Computed values

r2SCAN run on AlIn5P4Sb2 in No. 8 finished: average nearest-neighbor distance at the 4-coordinate Al site = 2.485 angstrom